According to Boltzmann equation in the hybrid HSE06, monoclinic Cu2O7Sr4 (C2/m) (temperature: 300) has a mean lattice thermal conductivity at 300 K by the Boltzmann equation in HSE06 of 2.11 W/(m K), a lattice thermal conductivity in its worst direction at 300 K by the Boltzmann equation in HSE06 of 1.94 W/(m K), a ratio of the best direction's lattice thermal conductivity to the worst's at 300 K by the Boltzmann equation in HSE06 of 1.25, a mean width of the phonons, as a share of their frequency, in HSE06 at 300 K of 3.1 % and a share of the lattice thermal conductivity that is tunnelling between modes in HSE06 at 300 K of 19 %.
At the Boltzmann equation in the hybrid HSE06 level, orthorhombic AlLiMgO3 (Imm2) (temperature: 300, grain: 20) shows a mean lattice thermal conductivity at 300 K by the Boltzmann equation in HSE06 of 22.27 W/(m K), a lattice thermal conductivity in its worst direction at 300 K by the Boltzmann equation in HSE06 of 15.87 W/(m K), a ratio of the best direction's lattice thermal conductivity to the worst's at 300 K by the Boltzmann equation in HSE06 of 1.78, a mean width of the phonons, as a share of their frequency, at 300 K by the Boltzmann equation in HSE06 of 1.30 %, a share of the lattice thermal conductivity that is tunnelling between modes at 300 K by the Boltzmann equation in HSE06 of 2.00 % and a mean lattice thermal conductivity in HSE06 at 300 K in grains of 20 nm of 8.4 W/(m K).
At the Boltzmann equation in the hybrid HSE06 level, trigonal BaO6Sb2 (P-31m) (temperature: 300) shows a mean lattice thermal conductivity at 300 K by the Boltzmann equation in HSE06 of 8.53 W/(m K), a lattice thermal conductivity in its worst direction at 300 K by the Boltzmann equation in HSE06 of 3.85 W/(m K), a ratio of the best direction's lattice thermal conductivity to the worst's at 300 K by the Boltzmann equation in HSE06 of 2.82, a mean width of the phonons, as a share of their frequency, at 300 K by the Boltzmann equation in HSE06 of 0.90 % and a share of the lattice thermal conductivity that is tunnelling between modes at 300 K by the Boltzmann equation in HSE06 of 2.28 %.
At the Boltzmann equation in the hybrid HSE06 level, NaCuO2 (C2/m) (temperature: 300) shows a mean lattice thermal conductivity at 300 K by the Boltzmann equation in HSE06 of 16.67 W/(m K), a lattice thermal conductivity in its worst direction at 300 K by the Boltzmann equation in HSE06 of 4.15 W/(m K), a ratio of the best direction's lattice thermal conductivity to the worst's at 300 K by the Boltzmann equation in HSE06 of 9.22, a mean width of the phonons, as a share of their frequency, at 300 K by the Boltzmann equation in HSE06 of 2.16 % and a share of the lattice thermal conductivity that is tunnelling between modes at 300 K by the Boltzmann equation in HSE06 of 1.62 %.